B2 HfRu in Pm-3m | optB86b-vdW | cell volume (Z = 1) 33.44 Å³ | volume per atom 16.72 Å³